PBEsol+D3(BJ)+U predicts that TmHg (space group Pm-3m) (remark: other calculations of this phase find no net moment) has a net magnetic moment of 1.37 μB/formula unit. r2SCAN gives Ti12Mo4N15 (space group P4/mmm) a net magnetic moment of 0.00 μB/formula unit. r²SCAN+rVV10 predicts that Zn2(BO3)(OH) (space group P21) has a net magnetic moment of 0.00 μB/formula unit. AM05 gives Ni3S4 (space group Fd-3m) a net magnetic moment of 0.00 μB/formula unit. AM05 predicts that SrRuNO2 (space group P4/mmm) has a net magnetic moment of 0.00 μB/formula unit. PBEsol gives MnWO4 (space group P2/c) (remark: other calculations of this phase find no net moment) a net magnetic moment of 5.00 μB/formula unit. HSEsol gives cobalt chloride (space group P-3m1) (remark: other calculations of this phase find no net moment) a net magnetic moment of 3.0 μB/formula unit. BLYP predicts that LiMnPO4 (space group Pnma) (remark: in its own antiferromagnetic order) has a net magnetic moment of 0.00 μB/formula unit. r2SCAN gives cadmium polonide (space group P42/mnm) a net magnetic moment of 0.00 μB/formula unit. r2SCAN predicts that DyGaSn (space group Cmcm) (remark: 4f moments left out) has a net magnetic moment of 0.00 μB/formula unit. HSE06 predicts that double perovskite Ca2InTaO6 has a net magnetic moment of 0.00 μB/formula unit. r²SCAN+rVV10 predicts that K2NaTlP2 (space group Ibam) has a net magnetic moment of 0.00 μB/formula unit.